Calculated properties

orthorhombic Tl$_{2}$CuMnS$_{4}$ in Fddd by DFT (r2SCAN) → V$_{zz}$(Tl) -6.33 ×10²¹ V/m², quadrupole asymmetry parameter for thallium 0.45, V$_{zz}$(Cu) 0.94 ×10²¹ V/m², quadrupole asymmetry parameter for copper 0.47, absolute value of eQV_zz/h at the copper nucleus 4.99 MHz, position of the highest-frequency peak in the copper NQR spectrum 2.58 MHz